r2SCAN+DMFT at 600 K with a fixed double counting run on VCo [Pm-3m] finished: resistivity's change with a tenth of the assumed scattering rate = 50 %
r2SCAN+DMFT at 600 K with a fixed double counting run on MnFeGa [P3m1], double counting: fixed, bands: r2scan, kelvin: 600 finished: resistivity's change with a tenth of the assumed scattering rate = 0.00 %, paramagnet's power factor at 600 K by DMFT = 0.0 μW/(cm K²), paramagnet's electronic thermal conductivity at 600 K by DMFT = 7.5 W/(m K)
r2SCAN+DMFT at 600 K with a fixed double counting run on NaLaCo₄P₄ [#123] finished: resistivity's change with a tenth of the assumed scattering rate = 76 %